Computed values

[r2SCAN+U] EuCoTeO6 (space group P-31c): calculated energy gap = 0.45 eV
[DFT-HSE06] NiPdUO6 (space group P42nm): calculated energy gap = 2.37 eV
[DFT-HSE06] Hg3CdS2Se2 (space group Cmm2), in the unit cell of Hg3PbS2Se2 (remark: doubtful: it relaxed to a cell whose proportions differ from the given one's by over 8%): calculated energy gap = 0.40 eV
[DFT-r2SCAN] MgIn3Ga2 (space group C2/m): calculated energy gap = 0.00 eV
[AM05] Sr3SeTe2(010) surface (space group Immm), t_film = 13.0 Å: calculated energy gap = 2.21 eV
[r2SCAN+U] BaCo2(P2O7)2 (space group P-1): calculated energy gap = 1.61 eV
[DFT-PBEsol] Mo2TiSiC4 (space group P3m1): calculated energy gap = 0.00 eV
[DFT-r2SCAN] CsH2F3 (space group P212121): calculated energy gap = 7.96 eV